First-principles data

r²SCANh gives RhBi$_8$Y$_7$Sr$_{16}$O$_{48}$ (P-1, No. 2) a unit cell volume (80 atoms) of 1162 Å³.
LDA gives bismuth vanadium tetraoxide (Cmmm, No. 65) a volume of the conventional unit cell of 151.2 Å³ and a number of atoms in the cell of 12.
PBEsol gives Ni$_5$Pt$_2$Fe$_2$ (C2/m, No. 12) a volume of the unit cell of 212.8 Å³ and a number of atoms in the cell of 18.
MACE-MPA-0 (machine-learned potential) predicts that BiCu$_2$Sc$_2$ (P4/mbm, No. 127) has a unit-cell volume (Z = 2) of 192.0 Å³.